DFT results

r2SCAN gives phenacite-type trigermanium tetranitride a cell volume V (Z = 2) of 172.6 Å³ and a volume per atom of 12.33 Å³. HSE06 predicts that Li5CuS3 [Imm2] has a cell volume V of 268.4 Å³ and a number of atoms in the cell of 18. r2SCAN gives Sr2Y5As4 [P-3m1] a cell volume V (11 atoms) of 345.5 Å³. PET-MAD-S 1.6 (machine-learned potential) gives Th2AsP [P4/mmm] a volume of the unit cell of 93.22 Å³ and a number of formula units Z of 1. PBEsol gives Ag3RhCu6 [Pm] a volume of the conventional unit cell of 133.2 Å³ and a number of atoms in the cell of 10. SevenNet-0 (machine-learned potential) gives CuTiF6 [Fm-3m] a unit cell volume of 473.7 Å³ and a number of formula units Z of 4. PBEsol predicts that Pd3InCu2 [P-3m1] has a conventional cell volume (Z = 1) of 88.25 Å³. PET-OMAD-S (machine-learned potential) gives Li2RhAl [F-43m] a unit-cell volume (16 atoms) of 208.8 Å³. HSE06 gives MgBeF4 [I41/amd] a cell volume (Z = 4) of 233.3 Å³. PET-MAD-S 1.6 (machine-learned potential) predicts that cubic SrNbO3 has a volume of the unit cell (5 atoms) of 65.89 Å³. r2SCAN gives titanium disilicide (TiSi2) [I4/mmm] a unit cell volume of 84.42 Å³ and a number of atoms in the cell of 6. r2SCAN gives FeCo2Si6 [P-3m1] a cell volume V (9 atoms) of 113.2 Å³. r2SCAN predicts that SrRuSi2 [P21/m] has a cell volume V of 154.1 Å³ and a number of formula units Z of 2. CHGNet 0.3.0+D3(BJ) (machine-learned potential) predicts that LaF2Cl [R-3m] has a unit cell volume (hexagonal axes) of 447.1 Å³ and a number of atoms in the cell of 24. r2SCAN+rVV10 gives CrBrCl2 [C2/m] a unit cell volume of 377.4 Å³, a number of atoms in the cell of 16 and a volume per atom of 23.59 Å³. PET-MAD-S 1.6 (machine-learned potential) gives Zn2MgAl2 [I4/mmm] a cell volume (Z = 2) of 174.8 Å³. r2SCAN predicts that CuGaRhO4 [P4122] has a unit cell volume of 295.4 Å³ and a number of formula units Z of 4. EAM (force field) predicts that B2 nickel monoaluminide [Pm-3m] has a conventional cell volume (Z = 1) of 26.65 Å³. r2SCAN+U+rVV10 gives Sr2VCl6 [C2/m] a conventional cell volume of 479.0 Å³, a number of atoms in the cell of 18 and a volume per atom of 26.61 Å³. r2SCAN predicts that Y2Co3Al9 [Cmcm] has a cell volume (Z = 4) of 868.6 Å³ and a volume per atom of 15.51 Å³. r2SCAN gives ZnCd4S5 [I-4] a conventional cell volume of 482.6 Å³ and a number of formula units Z of 2. PBE+D3(BJ) predicts that Nb4ZrSe9Te [P3m1] has a conventional cell volume of 324.1 Å³, a number of formula units Z of 1 and a volume per atom of 21.61 Å³. r2SCAN+rVV10 predicts that RbKZrTe3 [C2/m] has a volume of the conventional unit cell of 862.8 Å³, a number of atoms in the cell of 24 and a volume per atom of 35.95 Å³. PET-OMAD-S (machine-learned potential) gives ZnAlPS [R3m] a unit cell volume (hexagonal axes, 12 atoms) of 237.9 Å³. PBEsol predicts that NbTaN2 [Pmm2] has a cell volume of 42.61 Å³ and a number of formula units Z of 1. PW91 gives In3GaAs3Bi [Amm2] a unit-cell volume of 496.5 Å³ and a number of formula units Z of 2. vdW-DF predicts that Ag3H2F [I4/mmm] has a cell volume V (12 atoms) of 172.7 Å³ and a volume per atom of 14.39 Å³. r2SCAN predicts that Sr4AgGa [P4/mmm] has a conventional cell volume (6 atoms) of 226.4 Å³. r2SCAN predicts that Ca2InSnN [P4/mmm] has a volume of the conventional unit cell of 108.7 Å³ and a number of formula units Z of 1. PET-OMat-S (machine-learned potential) gives Fe3Ir2Ni5 [P3m1] a volume of the unit cell of 121.1 Å³ and a number of atoms in the cell of 10. r2SCAN gives Sc2GaO3(BO3) [P21/m] a cell volume V of 229.6 Å³ and a number of atoms in the cell of 20. PBE gives BaLa3Sb3S [P-6m2] a volume of the unit cell of 320.7 Å³, a number of atoms in the cell of 8 and a volume per atom of 40.09 Å³.